According to r2SCAN, NiPd (R-3m) has a crystal density of 10.44 g/cm3, an energy relative to the most stable decomposition products of 49 meV/atom, a cohesive energy per atom of 4.34 eV/atom and a DOS at EF of 0.49 per eV per atom. According to PBEsol, BeAl2C2 (P-3m1) has an orientationally averaged effective hole mass (harmonic average) of 0.511 m0. At the r2SCAN+rVV10 level, InGeBr3 (R3c) shows a Fröhlich αe of 2.72, a Fröhlich polaron binding energy for electrons of 51.5 meV, an Eb of the large hole polaron of 28.5 meV, an average LO phonon energy of 18 meV and a static dielectric constant ε0 in the Fröhlich polaron model of 27.4. At the r2SCAN level, Ni2MnIrO6 (R3) shows a maximum local magnetic moment of 2.46 μB, a magnetization of 0.00 T, an absolute spin polarisation at the Fermi level of 100 % and an energy gain of the FM state over the most stable alternative spin configuration of -50 meV per magnetic atom. According to r2SCAN, ordered In0.5Al1.5Te3 (Cm) has a crystal density of 4.12 g/cm3 and a cohesive energy per atom of 3.19 eV/atom. According to HSE06, La4BiO4(SO4)(OH)S2 (Pm) has a calculated energy band gap of 1.92 eV. At the r2SCAN+rVV10 level, Nb3Rh2Bi2 (P4/mmm) shows a crystal density of 10.09 g/cm3, a cohesive energy per atom of 5.40 eV/atom and a DOS at EF of 0.632 per eV per atom. At the LDA level, Sc2BC2 (I4/mmm) shows a volume per atom of 11.3 A^3/atom.